strontium iridium copper carbide (Sr₂IrCuC) (P4/mmm, no. 123) by r2SCAN meta-GGA => mean atomic volume 23 Å³/atom
V₇Ag intermetallic (Im3̄m, no. 229) by r2SCAN meta-GGA => mean atomic volume 14 Å³/atom
Cu₂Au₃Sn intermetallic (Cmmm, no. 65) by r2SCAN meta-GGA => mean atomic volume 16 Å³/atom
Al₂In₂N₂PAs (Pmm2, no. 25), ε_biax = +2% in the (100) plane by DFT (PBEsol) => mean atomic volume 18 Å³/atom
1T-SnS₂, under uniaxial strain of -0.8% in the [112̄0] direction by r2SCAN+D3(BJ) => mean atomic volume 23 Å³/atom
MgCoMnAlO6 (R-3) by r2SCAN meta-GGA => mean atomic volume 9 Å³/atom
Sn4AsTe3 (P4/mmm) by r2SCAN+rVV10 => mean atomic volume 29 Å³/atom
Hf₃Fe₄Sn intermetallic (R3̄m, no. 166) by r2SCAN+rVV10 => mean atomic volume 15 Å³/atom